Calculated properties

## Zr₆NbBi₂ in P6̄2m, No. 189
r2SCAN results
average Bader charge of Zr: 0.88 e
average Bader charge of Nb: -1.91 e
average Bader charge of Bi: -1.69 e

## BeZnGe₂As₄ in I4̄, No. 82
HSE06 with spin–orbit coupling results
intrinsic Seebeck coefficient at 600 K with DOS scattering: -423 μV/K
intrinsic Seebeck coefficient at 900 K with DOS scattering: -192 μV/K